compound; space group; theory; absorptive part ε_2 of the interband dielectric function averaged from 800 to 2500 nm
Al3PdLa; I-4m2; r2SCAN meta-GGA; 28
Cu3Hf5; P4/mmm; r2SCAN meta-GGA; 39